Computed values

formula; symmetry; theory; remark; result
tetragonal Mo2 O6 V1; #136; r2SCAN; -; cell volume (18 atoms) 190.9 Å³
hexagonal Ga2 Nb1; #191; revPBE; -; "volume of the unit cell 50.14 Å³; number of formula units Z 1"
Ruddlesden–Popper Sr3Co2O5Cl2; -; PBEsol; -; "volume of the conventional unit cell 348.7 Å³; number of formula units Z 2"
Mg2SnSiP4; I-4; HSE06; -; "conventional cell volume 365.1 Å³; number of atoms in the cell 16; volume per atom 22.82 Å³"
hexagonal NiSe; P63/mmc; r2SCAN; -; "unit cell volume 64.56 Å³; number of atoms in the cell 4; volume per atom 16.14 Å³"
tetragonal Cd1 Hg2 S4 Zn1; #82; HSE06+D3; -; unit cell volume (16 atoms) 371.7 Å³
rhombohedral Hg1 S2 Zn1; #160; PBEsol; -; "unit cell volume (hexagonal axes) 266.5 Å³; number of formula units Z 3"
triclinic Pd1 Pt1 S8 Sn2; #2; rev-vdW-DF2; -; "unit cell volume (Z = 1) 251.7 Å³; volume per atom 20.98 Å³"
hexagonal In9 Si1 V3; #194; PBE; -; "volume of the unit cell (26 atoms) 543.9 Å³; volume per atom 20.92 Å³"
tetragonal Ge2 Si1 Sn1; #115; GFN1-xTB (tight binding); -; "unit cell volume 100.9 Å³; number of formula units Z 1"
Zn9Mn3(PO4)8; P-1; r2SCAN+U; -; "conventional cell volume (Z = 1) 652.6 Å³; volume per atom 12.55 Å³"
trigonal Ag1 Cl6 Na1 Pt1; #149; r2SCAN; -; unit cell volume (9 atoms) 227.9 Å³
trigonal Hg6 S1 Se2 Te3; #156; PET-OMat-S (machine-learned potential); -; "unit-cell volume 398.4 Å³; number of atoms in the cell 12; volume per atom 33.20 Å³"
Ra2YMoO6; Immm; r2SCAN+U; -; unit cell volume (Z = 2) 306.6 Å³
tetragonal Ni2 Pd1 Zn1; #123; r2SCAN+rVV10; -; cell volume V (Z = 1) 48.53 Å³
tetragonal Mg5 S4 Te1; #119; SevenNet-0 (machine-learned potential); -; "unit-cell volume 501.0 Å³; number of atoms in the cell 20; volume per atom 25.05 Å³"
BaSr2CoSi2O8; P-3m1; rigid-ion Morse (force field); -; "conventional cell volume (14 atoms) 190.5 Å³; volume per atom 13.60 Å³"
CuAu-type NbIr; -; MACE-MPA-0 (machine-learned potential); -; unit cell volume (2 atoms) 32.43 Å³
Ba6Ni5O15; R32; r2SCAN; -; "volume of the conventional unit cell (hexagonal axes) 1087 Å³; number of atoms in the cell 78"
tetragonal Ag1 Cu2; #129; HSE06; -; unit cell volume (6 atoms) 87.34 Å³
cubic Al1 Ba2 O6 Os1; #225; MACE-MPA-0 (machine-learned potential); not the ground state; "unit cell volume 511.3 Å³; number of atoms in the cell 40; volume per atom 12.78 Å³"
tetragonal Al4 As2 P1 Sb1; #82; PET-OMat-S (machine-learned potential); -; "unit-cell volume 389.5 Å³; number of formula units Z 2"
tetragonal P4 S1 Sc5; #139; PET-OMat-S (machine-learned potential); -; unit cell volume (Z = 2) 372.1 Å³
monoclinic Co2 Ir1 Pt1; #12; PBEsol; -; conventional cell volume (8 atoms) 102.4 Å³